Calculated properties

1. ordered AlP₀.₆As₀.₄ in I-4m2, no. 119: DFT (LDA) hole mass (harmonic mean over directions) 0.320 m_e
2. ordered Bi₂Te₁.₅S₁.₅ in R3m, no. 160, mobile holes (h⁺): r2SCAN + SOC (remark: The undoped crystal's own electrons and holes change the coefficient by 10 μV/K or more up to 10¹⁹ per cm³ at 300 K, up to 10²⁰ at 600 K and up to 10²⁰ at 900 K, and the second set's often at heavier doping and lower temperature too. Those values, of which some even have their sign reversed, hang on the gap, and on giving electrons and holes the same relaxation time. r2SCAN usually makes a gap too narrow. HSE06 gives these bands a gap of 0.03 eV) Seebeck coefficient at 300 K (doping 1e+18 per cm³) 28 μV/K, Seebeck coefficient at 300 K (doping 1e+19 per cm³) 121 μV/K, Seebeck coefficient at 300 K (doping 1e+20 per cm³) 83 μV/K
3. tetragonal CuAl₂(101)/orthorhombic ZnCl₂(100) interface: r2SCAN+rVV10 shortest distance across 2.29 Å, interface dipole -0.693 eV
4. melt-quenched amorphous Zn₀.₄Ga₀.₃Sn₀.₃O₁.₄₅: r2SCAN+rVV10 (remark: a learned potential made the glass; this method failed its lab check; its conductivities tend to be low) Allen-Feldman thermal conductivity (600 K) 0.913 W/(m K)
5. 4H-NbSe2 in P-6m2: rev-vdW-DF2 formation energy -0.9 eV per atom
6. V₂LuK₂RbO₈ in P-3m1, no. 164: DFT-r2SCAN volume 16 Å³ per atom
7. InZnY in P6₃mc, no. 186: DFT-r2SCAN permittivity at 633 nm (ε1) -4.1, permittivity at 633 nm (ε2) 21
8. SrPt6Au6 in Immm: DFT-r2SCAN unscreened plasma energy of free electrons 4.39 eV, least unscreened plasma energy over polarisations 4.18 eV, plasmonic quality −ε1/ε2 at 633 nm 0.42, sunlight absorbed by an opaque piece 35 %, daylight through a 10 nm film 27 %, width of hyperbolic range 0.00 eV
9. (100) C₈H₆Br₂Cl₂CuN₄ surface in P2₁/c, no. 14, terminated by Br over Cl: r2SCAN+rVV10 moment within spheres of topmost atoms (Cu) 0.55 μB
10. CsOsP₂O₈ in P-3, no. 147: DFT-r2SCAN volume 16 Å³ per atom
11. Cs₅As₂Cl₂ in Cmce, no. 64: r2SCAN+rVV10 net magnetic moment 0.0 μB per atom
12. AuPd₅V₂ in Pbam, no. 55: DFT-r2SCAN states at the Fermi level 0.65 per eV per atom